According to r²SCAN, ZrGdN2 [#166] has a rigidity modulus of 148 GPa and a tensile modulus of 359 GPa.
According to LDA, AlLaSe3 [#194] (remark: doubtful: the gap is so narrow that the bands may be inverted) has a hole conductivity effective mass (directional harmonic mean) of 0.427 m0.
According to GGA-PBEsol, In2O3 [#43] has an average electron effective mass of 0.14 m0. In the lab, In2O3 (Ia-3) shows an electron mass of 0.3 m_e (crystalline).
According to r2SCAN+rVV10, CaLi2SiSe4 [#82] has a magnetic moment per atom of 0.00 μB per atom.
According to r²SCAN, WYO4Br [#12] has a volume of 17.9 A^3/atom.
According to r²SCAN, Ru2KGe2 [#70] has a solar absorptance of a flat surface of 53 %, a quasi-static Q_LSPR (−ε1/ε2) at 633 nm of 0.00, a reflectivity at 633 nm of 42 %, a daylight transmittance at a film thickness of 10 nm of 34 %, a difference in %R between polarizations (λ = 633 nm) of 14 points and a mean interband contribution to Im ε between 800 and 2500 nm of 20.7.
At the r2SCAN+rVV10 level, GeNbS [#129] shows a theoretical VBM–CBM gap of 0.00 eV.
At the GGA-PBEsol level, CdZn2SSe2 [I-4m2] (remark: doubtful) shows a static dielectric constant ε0 of 10.5.
According to EAM (force field), W2TaTi [#99] has a Voigt–Reuss–Hill shear modulus of 98.20 GPa, an isotropic Young's modulus in the Voigt–Reuss–Hill (VRH) scheme of 255.4 GPa, a second-order elastic constant C11 of 321.9 GPa, a second-order elastic constant C12 of 163.3 GPa, a second-order elastic constant C13 of 166.8 GPa and a second-order elastic constant C33 of 286.1 GPa.
At the r²SCAN level, ReOsRbO8 [#82] shows a magnetic moment per atom of 0.00 μB per atom.
At the GGA-PBEsol level, CaC6 [R-3m] shows an isochoric thermal pressure coefficient γV at 300 K calculated with PBEsol of 1.97 MPa/K.
At the r2SCAN+rVV10 level, ScAlBr6 [R3] shows a magnetic moment per atom of 0.00 μB per atom.